Compound & Space group & Case & Method & Remark & Formation energy with Fermi level in mid gap [eV] \\
\hline
Cu$_{10}$Te$_4$S$_{13}$ & Cm, monoclinic & vacancy on the tellurium sublattice, site 2a at 0.7 0 0.47, in the growth that favours it most & r2SCAN with HSE06 band edges & further charges may be stable & 1.09 \\
Nd(SO$_4$)(OH) & P2$_1$/c, monoclinic & fluorine-on-oxygen substitution, site 4e at 0.24 0.59 0.04, in the growth that favours it most & r2SCAN with HSE06 band edges & - & 1.37 \\
B-Ta$_2$O$_5$ & C2/c, monoclinic & carbon-on-tantalum substitution, in the growth that favours it most & r2SCAN with HSE06 band edges & - & 2.11 \\
Te$_2$SO$_7$ & Pmn2$_1$, orthorhombic & chlorine-on-oxygen substitution, site 2a at 0 0.71 0.67, in the growth that favours it most & r2SCAN+rVV10 with HSE06 band edges & The perfect crystal gains by a distortion that a defect or a carrier set off in another calculation, so it is probably unstable at 0 K, and these numbers are for the undistorted form & 1.33 \\
tetragonal Mg$_2$TiO$_4$ & - & aluminum-on-magnesium substitution, site 4a at 0 0.25 0, in the growth that favours it most & r2SCAN with HSE06 band edges & further charges may be stable & -1.38 \\
YScO3 & P63cm & Zr on Y's site, site 2a at 0 0 0, in the growth that favours it most & r2SCAN with HSE06 band edges & further charges may be stable & -1.62 \\
3C-SiC & - & boron-on-carbon substitution, in the growth that favours it most & r2SCAN with HSE06 band edges & further charges may be stable & 1.88 \\
Mg$_4$ZnO$_5$ & C2/m, monoclinic & fluorine-on-oxygen substitution, site 4i at 0.4 0 0.1, in the growth that favours it most & r2SCAN with HSE06 band edges & further charges may be stable & 0.34 \\
MgZn$_7$Se$_8$ & F$\bar{4}$3m, cubic & cerium-on-zinc substitution, site 4b at 0.5 0.5 0.5, in the growth that favours it most & r2SCAN with HSE06 band edges & further charges may be stable & 1.36 \\
LaMg$_3$Bi$_3$ & R$\bar{3}$, rhombohedral & tellurium-on-bismuth substitution, in the growth that favours it most & r2SCAN+rVV10 with HSE06 band edges & further charges may be stable & 0.36 \\
SrMgP3O2N5 & P21/c & F on O's site, site 4e at 0.28 0.55 0.45, in the growth that favours it most & r2SCAN with HSE06 band edges & - & 2.10 \\
SrLuCuS$_3$ & Cmcm, orthorhombic & strontium-on-lutetium antisite, in the growth that favours it most & r2SCAN with HSE06 band edges & - & 0.36 \\
Cd$_3$BeTe$_4$ & P$\bar{4}$3m, cubic & praseodymium-on-cadmium substitution, in the growth that favours it most & r2SCAN+rVV10 with HSE06 band edges & - & 1.64 \\
MgPdPt$_2$O$_6$ & Cmmm, orthorhombic & aluminum-on-magnesium substitution, in equilibrium with the phases into which the crystal would decompose & r2SCAN with HSE06 band edges & further charges may be stable & 2.22 \\
BaSr2GaO4F & I4/mcm & interstitial H, in the growth that favours it most & r2SCAN with HSE06 band edges & - & 0.84 \\
Cd$_4$OS$_3$ & Pmn2$_1$, orthorhombic & vacancy on the sulfur sublattice, site 2a at 0 0.15 0.61, in the growth that favours it most & r2SCAN with HSE06 band edges & further charges may be stable & 0.00 \\
K$_3$PaSn$_2$S$_6$ & C2/m, monoclinic & zirconium-on-protactinium substitution, in the growth that favours it most & r2SCAN+rVV10 with HSE06 band edges & - & -0.09 \\
CdZn$_4$Se$_5$ & R3m, rhombohedral & fluorine-on-selenium substitution, site 3a at 0 0 0.64, in the growth that favours it most & r2SCAN with HSE06 band edges & further charges may be stable & 0.47 \\
Gd2S3-type Y$_2$O$_3$ & Pnma, orthorhombic & vacancy on the yttrium sublattice, site 4c at 0.18 0.25 0.2, in the growth that favours it most & r2SCAN with HSE06 band edges & further charges may be stable & 0.96 \\
Sr$_2$TaN$_3$ & Cmc2$_1$, orthorhombic & lithium-on-strontium substitution, in the growth that favours it most & r2SCAN with HSE06 band edges & further charges may be stable & 1.50 \\
HfS$_2$ & P6$_3$/mmc, hexagonal & interstitial hydrogen, in the growth that favours it most & r2SCAN+rVV10 with HSE06 band edges & - & 0.73 \\
Ir$_3$Si$_5$ & P2$_1$/c, monoclinic & phosphorus-on-silicon substitution, site 4e at 0.45 0.22 0.31, in the growth that favours it most & r2SCAN with HSE06 band edges & - & 0.92 \\
Hf$_3$ZrO$_8$ & I$\bar{4}$2m, tetragonal & vacancy on the oxygen sublattice, site 8i at 0.25 0.25 0.35, in the growth that favours it most & r2SCAN with HSE06 band edges & further charges may be stable & -1.92 \\
LaZn$_3$As$_3$ & Pnma, orthorhombic & arsenic-on-zinc antisite, site 4c at 0.05 0.25 0.77, in the growth that favours it most & r2SCAN with HSE06 band edges & further charges may be stable & 1.51 \\
CdZn$_2$S$_3$ & Cc, monoclinic & vacancy on the cadmium sublattice, in the growth that favours it most & r2SCAN with HSE06 band edges & - & 1.66 \\
chalcopyrite CuAlSe$_2$ & - & magnesium-on-copper substitution, in the growth that favours it most & r2SCAN with HSE06 band edges & further charges may be stable & 0.75 \\
Mg$_3$WN$_4$ & Pmn2$_1$, orthorhombic & native magnesium interstitial, in the growth that favours it most & r2SCAN with HSE06 band edges & - & 2.59 \\
BaLa$_2$Sc$_2$O$_7$ & P4$_2$/mnm, tetragonal & zirconium-on-lanthanum substitution, in the growth that favours it most & r2SCAN with HSE06 band edges & - & -0.26 \\
Zn3BeTe4 & P-43m & Te vacancy, in the growth that favours it most & r2SCAN+rVV10 with HSE06 band edges & further charges may be stable & 2.64 \\
filled skutterudite CeFe4P12 & Im-3 & P vacancy, in the growth that favours it most & r2SCAN with HSE06 band edges & - & 3.32 \\
Ca$_4$GeP$_4$ & P4$_2$/nmc, tetragonal & aluminum-on-germanium substitution, in the growth that favours it most & r2SCAN with HSE06 band edges & further charges may be stable & 0.58 \\
CdGaSbS & R3m, rhombohedral & nickel-on-gallium substitution, in the growth that favours it most & r2SCAN+rVV10 with HSE06 band edges & - & 1.59 \\